Simulation summary

BaGe2F6 [C2/c] by DFT-r2SCAN -> static dielectric constant 7.3
InOCl (indium oxychloride) [Pmmn] by r²SCAN and r²SCAN+rVV10 -> static dielectric constant 7.2
TeSe4 [Cc] by r²SCAN and r²SCAN+rVV10 -> static dielectric constant 16.5
AgV2F12 [P-1] by r²SCAN+rVV10 and HSE06 -> static dielectric constant 6.4
Zn3SSe2 [Cc] by DFT-r2SCAN -> static dielectric constant 9.2
SrSi2B2O8 [Pnma] by DFT-r2SCAN -> static dielectric constant 6.6
PbTi2O5 [Pmmn] by DFT-r2SCAN -> static dielectric constant 30.5
Ba2Ca2BiSbS [I4mm] by r²SCAN and r²SCAN+rVV10 -> static dielectric constant 24.2
BaNb2O6 (barium metaniobate) [R3m] by DFT-r2SCAN -> static dielectric constant 36.3; vs measured: BaNb2O6 (hexagonal): static permittivity = 42 (ceramic, at microwave frequency)
MnInTeO6 [Pc] by r²SCAN+U and HSE06 -> static dielectric constant 12.8
ordered Cd0.5Mg0.5S [Pmn21], uniaxially strained by +2.4% along [001], zero transverse strain by r²SCAN+D3(BJ)-ATM -> static dielectric constant 7.6
orthorhombic BaBr2 [Pnma] by r²SCAN and r²SCAN+rVV10 -> static dielectric constant 9.4
ordered KLiSe0.5Te0.5 [P4mm], -2.4% [110] uniaxial strain by DFT-r2SCAN -> static dielectric constant 8.0
ordered Mg0.75Zn0.25Te [P-43m] by r²SCAN and r²SCAN+rVV10 -> static dielectric constant 8.0
Li2Ba2SbBi [P-6m2] by DFT-PBEsol (remark: doubtful) -> static dielectric constant 27.9
InAl2P2As [I-4m2] by DFT-PBEsol -> static dielectric constant 11.9